DFT results

1. Mn7Ir (Fm-3m): r²SCAN elastic shear modulus 80 GPa, elastic modulus 196 GPa
2. V₄CrRh (Cmmm, no. 65): r²SCAN elastic shear modulus 97.5 GPa, elastic modulus 244 GPa, Poisson ratio 0.25, crystallographic density D_x 7.65 g cm⁻³, B 165 GPa, universal anisotropy index (5G_V/G_R + K_V/K_R − 6) 0.20
3. Mg₆In₅Sn (Immm, no. 71): r²SCAN elastic shear modulus 18.6 GPa, elastic modulus 49.4 GPa, Poisson ratio 0.33, crystallographic density D_x 5.09 g cm⁻³, B 47.2 GPa, universal anisotropy index (5G_V/G_R + K_V/K_R − 6) 0.29
4. BaRh₂GaP (I4mm, no. 107): r²SCAN elastic shear modulus 45.0 GPa, elastic modulus 112 GPa, Poisson ratio 0.25, crystallographic density D_x 7.11 g cm⁻³, B 65.1 GPa, universal anisotropy index (5G_V/G_R + K_V/K_R − 6) 1.1
5. C₁₆H₁₈O₂ (Fdd2, no. 43): r2SCAN+rVV10 elastic shear modulus 4.5 GPa, elastic modulus 11.9 GPa, Poisson ratio 0.32, crystallographic density D_x 1.26 g cm⁻³, B 10.8 GPa, universal anisotropy index (5G_V/G_R + K_V/K_R − 6) 0.98
6. Mg₃ZnO₄ (P6̄m2, no. 187): r²SCAN elastic shear modulus 61 GPa, elastic modulus 160 GPa
7. Sc₂CuAs₂ (P6₃/mmc, no. 194): r²SCAN elastic shear modulus 57.6 GPa, elastic modulus 145 GPa, Poisson ratio 0.26, crystallographic density D_x 5.55 g cm⁻³, B 98.3 GPa, universal anisotropy index (5G_V/G_R + K_V/K_R − 6) 0.18
8. CaYAlO₄ (Cmcm, no. 63): r²SCAN elastic shear modulus 115 GPa, elastic modulus 285 GPa
9. CaPdAg4 (F-43m): r²SCAN elastic shear modulus 29.8 GPa, elastic modulus 80.0 GPa, Poisson ratio 0.34, crystallographic density D_x 8.34 g cm⁻³, B 85.4 GPa, universal anisotropy index (5G_V/G_R + K_V/K_R − 6) 0.23
10. La₆Ge₂AsTe₃ (C2/m, no. 12): r2SCAN+rVV10 elastic shear modulus 35.8 GPa, elastic modulus 89.8 GPa, Poisson ratio 0.25, crystallographic density D_x 6.18 g cm⁻³, B 61.1 GPa, universal anisotropy index (5G_V/G_R + K_V/K_R − 6) 1.3
11. ZrWO₄ (P2/c, no. 13): r2SCAN+U elastic shear modulus 70 GPa, elastic modulus 191 GPa
12. CoPd₈ (I4/mmm, no. 139): r²SCAN elastic shear modulus 64.9 GPa, elastic modulus 174 GPa, Poisson ratio 0.34, crystallographic density D_x 11.5 g cm⁻³, B 182 GPa, universal anisotropy index (5G_V/G_R + K_V/K_R − 6) 1.1
13. Sr₂RhIr₃Sn₄ (P4̄m2, no. 115): r²SCAN elastic shear modulus 31.9 GPa, elastic modulus 87.5 GPa, Poisson ratio 0.37, crystallographic density D_x 9.92 g cm⁻³, B 112 GPa, universal anisotropy index (5G_V/G_R + K_V/K_R − 6) 0.15
14. RbSmS₂ (R3̄m, no. 166): r2SCAN+rVV10 elastic shear modulus 28.7 GPa, elastic modulus 71.5 GPa, Poisson ratio 0.25, crystallographic density D_x 4.42 g cm⁻³, B 46.6 GPa, universal anisotropy index (5G_V/G_R + K_V/K_R − 6) 0.61
15. PdInIrO₆ (P3̄1c, no. 163): r²SCAN elastic shear modulus 68.0 GPa, elastic modulus 181 GPa, Poisson ratio 0.33, crystallographic density D_x 8.13 g cm⁻³, B 167 GPa, universal anisotropy index (5G_V/G_R + K_V/K_R − 6) 0.37
16. TmNi₂Ge₂ (I4/mmm, no. 139): r²SCAN elastic shear modulus 52.1 GPa, elastic modulus 138 GPa, Poisson ratio 0.33, crystallographic density D_x 9.23 g cm⁻³, B 134 GPa, universal anisotropy index (5G_V/G_R + K_V/K_R − 6) 0.22
17. Ti₄AgIn (Cmmm, no. 65): r²SCAN elastic shear modulus 38 GPa, elastic modulus 103 GPa
18. CsKNaBi (P3̄m1, no. 164): r2SCAN+rVV10 elastic shear modulus 8.5 GPa, elastic modulus 21.0 GPa, Poisson ratio 0.23, crystallographic density D_x 3.94 g cm⁻³, B 12.9 GPa, universal anisotropy index (5G_V/G_R + K_V/K_R − 6) 0.10
19. spinel MnCr₂S₄: r²SCAN elastic shear modulus 37 GPa, elastic modulus 97 GPa
20. Ti₈In₂C₃N₃ (P3̄m1, no. 164): r²SCAN elastic shear modulus 138 GPa, elastic modulus 332 GPa, Poisson ratio 0.21, crystallographic density D_x 5.88 g cm⁻³, B 188 GPa, universal anisotropy index (5G_V/G_R + K_V/K_R − 6) 0.04
21. Ti₂Mn₂RhIrGe₂ (P4̄m2, no. 115): r²SCAN elastic shear modulus 117 GPa, elastic modulus 301 GPa, Poisson ratio 0.28, crystallographic density D_x 10.2 g cm⁻³, B 231 GPa, universal anisotropy index (5G_V/G_R + K_V/K_R − 6) 0.00
22. LaCu₃V₄O₁₂ (Im3̄, no. 204): r²SCAN elastic shear modulus 112 GPa, elastic modulus 290 GPa
23. BaPtAg (P-6m2): r²SCAN elastic shear modulus 18.1 GPa, elastic modulus 49.0 GPa, Poisson ratio 0.36, crystallographic density D_x 8.92 g cm⁻³, B 52.9 GPa, universal anisotropy index (5G_V/G_R + K_V/K_R − 6) 0.76
24. MnZn₁₅ (P6̄m2, no. 187): r²SCAN elastic shear modulus 39 GPa
25. TaPd5 (Cmmm): r²SCAN elastic shear modulus 79.8 GPa, elastic modulus 211 GPa, Poisson ratio 0.32, crystallographic density D_x 13 g cm⁻³, B 201 GPa, universal anisotropy index (5G_V/G_R + K_V/K_R − 6) 0.35
26. YNi2P2 (P4/nmm): r²SCAN elastic shear modulus 71.0 GPa, elastic modulus 185 GPa, Poisson ratio 0.30, crystallographic density D_x 6.28 g cm⁻³, B 154 GPa, universal anisotropy index (5G_V/G_R + K_V/K_R − 6) 0.21
27. HgNi₂O₃ (R3̄m, no. 166): r2SCAN+U elastic shear modulus 30 GPa, elastic modulus 84 GPa
28. InAsO₄ (Pnma, no. 62): r²SCAN elastic shear modulus 44.4 GPa, elastic modulus 114 GPa, Poisson ratio 0.28, crystallographic density D_x 5.25 g cm⁻³, B 80.9 GPa, universal anisotropy index (5G_V/G_R + K_V/K_R − 6) 0.47
29. BaHfS₃ (Pnma, no. 62): r²SCAN elastic shear modulus 31.9 GPa, elastic modulus 80.2 GPa, Poisson ratio 0.26, crystallographic density D_x 5.59 g cm⁻³, B 53.8 GPa, universal anisotropy index (5G_V/G_R + K_V/K_R − 6) 0.93
30. Fe₂AlGe (P4/mmm, no. 123): r²SCAN elastic shear modulus 56.1 GPa, elastic modulus 144 GPa, Poisson ratio 0.28, crystallographic density D_x 7.16 g cm⁻³, B 108 GPa, universal anisotropy index (5G_V/G_R + K_V/K_R − 6) 1.2
31. AlWO₄ (C2/m, no. 12): r2SCAN+U elastic shear modulus 153 GPa, elastic modulus 385 GPa, Poisson ratio 0.26, crystallographic density D_x 7.67 g cm⁻³, B 263 GPa, universal anisotropy index (5G_V/G_R + K_V/K_R − 6) 0.83 [experimental value: density 7.69 g/cm³ (single crystal)]
32. Nb₄NiGe (P4/mcc, no. 124): r²SCAN elastic shear modulus 106 GPa, elastic modulus 269 GPa, Poisson ratio 0.27, crystallographic density D_x 8.52 g cm⁻³, B 193 GPa, universal anisotropy index (5G_V/G_R + K_V/K_R − 6) 0.03